Calculated properties

HSE06 hybrid DFT predicts that CuFeO3 in R-3 has a volume of the conventional unit cell (hexagonal axes) of 290.4 Å³, a number of formula units Z of 6 and a volume per atom of 9.680 Å³. r2SCAN meta-GGA predicts that KCaRhH6 in F-43m has a volume of the conventional unit cell of 423.7 Å³ and a number of atoms in the cell of 36. r2SCAN meta-GGA gives tetragonal SrCaLa2Rh in P4/mmm, #123 a volume of the conventional unit cell of 189.8 Å³, a number of formula units Z of 1 and a volume per atom of 37.95 Å³. DFT (PBEsol) predicts that rhombohedral ordered InP0.75Sb0.25 in R3m, #160 has a volume of the conventional unit cell (hexagonal axes, 24 atoms) of 660.9 Å³. MACE-MPA-0 (machine-learned potential) predicts that tetragonal Ru2Co4PtGeSi4 in I4mm, #107 has a volume of the conventional unit cell of 287.8 Å³ and a number of atoms in the cell of 24. DFT (PBEsol) predicts that Fe3Sn in P63/mmc has a volume of the conventional unit cell (8 atoms) of 106.0 Å³ and a volume per atom of 13.25 Å³. HSEsol predicts that triclinic Zn16Ge15BiSb31Te in P1, #1 has a volume of the conventional unit cell (64 atoms) of 1807 Å³. r2SCAN meta-GGA predicts that tetragonal CaRuSi in P4/nmm, #129 has a volume of the conventional unit cell of 119.9 Å³ and a number of formula units Z of 2. r2SCAN+rVV10 predicts that cubic Tl2BrCl in Fm-3m, #225 has a volume of the conventional unit cell of 464.8 Å³, a number of formula units Z of 4 and a volume per atom of 29.05 Å³. DFT (PBEsol) gives monoclinic ordered Cs0.25Rb0.75I2 in Cm, #8 a volume of the conventional unit cell (24 atoms) of 1211 Å³ and a volume per atom of 50.46 Å³. r2SCAN meta-GGA gives rhombohedral Tl6TeO12 in R-3, #148 a volume of the conventional unit cell (hexagonal axes) of 777.5 Å³ and a number of atoms in the cell of 57. EAM (force field) gives orthorhombic AgCu2 in Cmcm, #63 a volume of the conventional unit cell (Z = 4) of 168.3 Å³ and a volume per atom of 14.02 Å³. r2SCAN meta-GGA gives orthorhombic ClF5 in Pnma, #62 a volume of the conventional unit cell of 344.9 Å³ and a number of formula units Z of 4. DFT-LDA gives CsKTaBr4I2 in I-4m2 a volume of the conventional unit cell of 582.5 Å³ and a number of atoms in the cell of 18. DFT (PBE) gives orthorhombic BaTiO3 in Amm2, #38 a volume of the conventional unit cell of 133.4 Å³ and a number of atoms in the cell of 10. r2SCAN+rVV10 predicts that RbPo2 in I4/mmm has a volume of the conventional unit cell of 263.6 Å³ and a number of atoms in the cell of 6.